DFT results

At the r2SCAN+rVV10 level, WSb2 (C2/m, No. 12) shows a shear modulus of 75 GPa and an E-modulus of 188 GPa.

At the r²SCAN level, Y(BH4)3 (Fm-3c, No. 226) shows a shear modulus of 18.6 GPa, an E-modulus of 46.6 GPa, a Poisson's ratio ν of 0.25, a density of 1.33 g cm⁻³, a B of 31.7 GPa and a universal anisotropy of 1.8.

At the r²SCAN level, La2MgS3 (P-3m1) shows a shear modulus of 39.4 GPa, an E-modulus of 101 GPa, a Poisson's ratio ν of 0.28, a density of 4.78 g cm⁻³, a B of 77.5 GPa and a universal anisotropy of 0.39.

At the r²SCAN level, CoRhS4 (P21/c) shows a shear modulus of 78.1 GPa, an E-modulus of 194 GPa, a Poisson's ratio ν of 0.24, a density of 5.34 g cm⁻³, a B of 125 GPa and a universal anisotropy of 0.09.

According to r2SCAN+U, La8Cu7O19 (C2/c, No. 15) has a shear modulus of 65 GPa and an E-modulus of 169 GPa.

At the r²SCAN level, La10Ge3Sb3 (P-62m, No. 189) shows a shear modulus of 28.2 GPa, an E-modulus of 71.6 GPa, a Poisson's ratio ν of 0.27, a density of 6.39 g cm⁻³, a B of 51.1 GPa and a universal anisotropy of 0.06.

At the r²SCAN level, ScNi2Ge (P63/mmc, No. 194) shows a shear modulus of 73.3 GPa, an E-modulus of 188 GPa, a Poisson's ratio ν of 0.28, a density of 6.91 g cm⁻³, a B of 142 GPa and a universal anisotropy of 0.13.

According to r²SCAN, KCa2Fe4As4F2 (I4/mmm) has a shear modulus of 30.6 GPa, an E-modulus of 76.8 GPa, a Poisson's ratio ν of 0.25, a density of 4.73 g cm⁻³, a B of 50.8 GPa and a universal anisotropy of 0.26.

According to r²SCAN, YbFe4Al8 (I4/mmm, No. 139) has a shear modulus of 84.8 GPa, an E-modulus of 204 GPa, a Poisson's ratio ν of 0.20, a density of 5.37 g cm⁻³, a B of 113 GPa and a universal anisotropy of 0.33.

At the r2SCAN+rVV10 level, stannite Cu2CdSiTe4 shows a shear modulus of 23.7 GPa, an E-modulus of 62.4 GPa, a Poisson's ratio ν of 0.32, a density of 5.86 g cm⁻³, a B of 56.7 GPa and a universal anisotropy of 0.82. In experiments on it, the density is 5.8811 g/cm³ (tetragonal, calculated from X-ray cell).

At the r²SCAN level, CuAs (P63/mmc, No. 194) shows a shear modulus of 30 GPa and an E-modulus of 82 GPa.

At the GGA-PBEsol level, MoBO3 (R-3c) shows a shear modulus of 68 GPa and an E-modulus of 182 GPa.

According to r²SCAN, Ni4As3Se5 (R3) has a shear modulus of 54.2 GPa, an E-modulus of 135 GPa, a Poisson's ratio ν of 0.25, a density of 6.96 g cm⁻³, a B of 89.8 GPa and a universal anisotropy of 0.04.

According to r2SCAN+rVV10, Cs4MgF6 (R-3c, No. 167) has a shear modulus of 15 GPa and an E-modulus of 38 GPa.

At the r2SCAN+rVV10 level, La4PtTe2S (P2/m) shows a shear modulus of 28.9 GPa, an E-modulus of 75.5 GPa, a Poisson's ratio ν of 0.31, a density of 7.12 g cm⁻³, a B of 64.4 GPa and a universal anisotropy of 0.84.

According to r²SCAN, calcite-type AlBO3 (R-3c, No. 167) has a shear modulus of 153 GPa and an E-modulus of 375 GPa.

At the r²SCAN level, CaSbAsO6 (P-31c, No. 163) shows a shear modulus of 63.8 GPa, an E-modulus of 163 GPa, a Poisson's ratio ν of 0.27, a density of 4.94 g cm⁻³, a B of 107 GPa and a universal anisotropy of 1.0.

According to r2SCAN+U, Zn2CoF6 (R3) has a shear modulus of 28.2 GPa, an E-modulus of 74.3 GPa, a Poisson's ratio ν of 0.32, a density of 4.53 g cm⁻³, a B of 67.9 GPa and a universal anisotropy of 0.13.

According to r²SCAN, TiNi9Ge2 (P4/mmm) has a shear modulus of 94.7 GPa, an E-modulus of 248 GPa, a Poisson's ratio ν of 0.31, a density of 8.96 g cm⁻³, a B of 214 GPa and a universal anisotropy of 0.70.

At the r²SCAN level, TaRuRhIr (Pmmm, No. 47) shows a shear modulus of 177 GPa, an E-modulus of 447 GPa, a Poisson's ratio ν of 0.26, a density of 16.5 g cm⁻³, a B of 313 GPa and a universal anisotropy of 0.60.

According to r²SCAN, LuCuO2 (Pnma, No. 62) has a shear modulus of 50 GPa and an E-modulus of 132 GPa.

According to r²SCAN, BaPd (P63/mmc, No. 194) has a shear modulus of 14.7 GPa, an E-modulus of 39.5 GPa, a Poisson's ratio ν of 0.34, a density of 6.50 g cm⁻³, a B of 40.6 GPa and a universal anisotropy of 0.17.

At the r²SCAN level, LaCo2SiC (Cmcm, No. 63) shows a shear modulus of 83.6 GPa, an E-modulus of 209 GPa, a Poisson's ratio ν of 0.25, a density of 6.93 g cm⁻³, a B of 138 GPa and a universal anisotropy of 0.34.

According to r2SCAN+rVV10, TiIrAs (Pnma) has a shear modulus of 84 GPa and an E-modulus of 223 GPa.